First-principles data

orthorhombic YScO3(100) contacted by TiSi2(021) (Cmcm)
functional: r2SCAN+rVV10 with HSE06 band edges
remark: this method failed a lab check: a barrier's change between two metals on one substrate
Schottky barrier height for electrons: 2.25 eV
Schottky barrier height for holes: 4.05 eV

P213 PtAl(100) on I-43d Sc4C3(100)
functional: r2SCAN+rVV10 with HSE06 band edges
remark: this method failed a lab check: a barrier's change between two metals on one substrate
Schottky barrier height for electrons: 0.61 eV
Schottky barrier height for holes: 0.36 eV

tetragonal ZnF2(101) contacted by hexagonal LaZn5(0001)
functional: r2SCAN+rVV10 with HSE06 band edges
remark: this method failed a lab check: a barrier's change between two metals on one substrate
Schottky barrier height for electrons: 1.31 eV
Schottky barrier height for holes: 4.85 eV

trigonal Ge2Sb2Te5(0001) contacted by cubic Ag(111), lattice match 2
functional: r2SCAN+rVV10 with HSE06 band edges
remark: this method failed a lab check: a barrier's change between two metals on one substrate
Schottky barrier height for electrons: -0.113 eV
Schottky barrier height for holes: 0.446 eV

cubic GaSb(110) contacted by cubic ThP(100)
functional: r2SCAN+rVV10 with HSE06 band edges
remark: this method failed a lab check: a barrier's change between two metals on one substrate
Schottky barrier height for electrons: 0.506 eV
Schottky barrier height for holes: 0.109 eV

cubic LaP(100) contacted by cubic ZrN(100)
functional: r2SCAN+rVV10 with HSE06 band edges
remark: this method failed a lab check: a barrier's change between two metals on one substrate
Schottky barrier height for electrons: -0.47 eV
Schottky barrier height for holes: 0.54 eV

EuSi2 deposited on Si(110), with segregated B
functional: r2SCAN with HSE06 band edges
remark: this method failed its lab check
Schottky barrier height for electrons: 0.45 eV
Schottky barrier height for holes: 0.67 eV

Y2Au deposited on Si(001)
functional: r2SCAN with HSE06 band edges
remark: this method failed its lab check
Schottky barrier height for electrons: 0.11 eV
Schottky barrier height for holes: 1.01 eV

a-Si0.9Ho0.1O1.95 in contact with Si
functional: r2SCAN with hybrid band edges
remark: a learned potential made the glass; this method failed its lab check; 4f levels left out
conduction-edge offset (barrier for electrons): 2.979 eV
valence-edge offset (barrier for holes): 4.605 eV

monolayer PtS2 on TiS2
functional: r2SCAN+rVV10 with HSE06 band edges
remark: this method failed a lab check: a barrier's change between two contacts, against spectra
Schottky barrier height for electrons: 1.522 eV
Schottky barrier height for holes: 1.128 eV

trigonal HfS2(0001) contacted by hexagonal Os(0001)
functional: r2SCAN+rVV10 with HSE06 band edges
remark: this method failed a lab check: a barrier's change between two metals on one substrate
Schottky barrier height for electrons: 0.26 eV
Schottky barrier height for holes: 1.58 eV

V(110) on LiF(110) (rock salt structure)
functional: r2SCAN+rVV10 with HSE06 band edges
Schottky barrier height for electrons: 4.79 eV